DFT results

| compound | space group | theory | electronic density of states N(E_F) with SO coupling [per eV per atom] |
|---|---|---|---|
| Ba2GaTeS5 | Cmc21 | r2SCAN+rVV10 | 0.06 |
| TaVTe4 (tantalum vanadium telluride) | P2/m | r2SCAN+rVV10 | 0.09 |
| LaAu4Zn2Al | R-3m | r²SCAN | 0.34 |
| Sc4IrGe8 (scandium iridium germanide) | Pmm2 | r²SCAN | 0.36 |